Computed values

With r²SCAN+rVV10, we obtain for NaZr2AsTe2 [R-3m] an absolute value of eQV_zz/h at the zirconium nucleus of 6.71 MHz, a Zr NQR frequency ν_NQR (highest line) of 2.01 MHz, an EFG Vzz (As) of 0.39 ×10²¹ V/m², an asymmetry parameter of the electric field gradient at As of 0.00, an absolute value of eQV_zz/h at the arsenic nucleus of 2.94 MHz and an As NQR frequency ν_NQR (highest line) of 1.47 MHz.
Calculations on Cr2N [P2/c] with DFT (r2SCAN) yield an absolute value of eQV_zz/h at the nitrogen nucleus of 0.321 MHz and a N NQR frequency ν_NQR (highest line) of 0.280 MHz.
Calculations on V2MnCoIr2Ga2 [P-4m2] with DFT (r2SCAN) yield an absolute value of eQV_zz/h at the manganese nucleus of 3.01 MHz, a Mn NQR frequency ν_NQR (highest line) of 0.902 MHz, an EFG Vzz (Co) of 0.18 ×10²¹ V/m², an asymmetry parameter of the electric field gradient at Co of 0.00, an absolute value of eQV_zz/h at the cobalt nucleus of 1.81 MHz and a Co NQR frequency ν_NQR (highest line) of 0.388 MHz.
Calculations on ZrCaSiO5 [C2/c] with DFT (r2SCAN) yield an absolute value of eQV_zz/h at the zirconium nucleus of 63.9 MHz, a Zr NQR frequency ν_NQR (highest line) of 18.9 MHz, an EFG Vzz (Si) of -0.90 ×10²¹ V/m² and an asymmetry parameter of the electric field gradient at Si of 0.87.